Compound  Space group  Functional  Theoretical energy band gap of an isolated layer [eV]
CoTiTe4  #10  r2SCAN+rVV10  0.00
Bi14Te13S8  #148  HSE06 hybrid DFT  1.34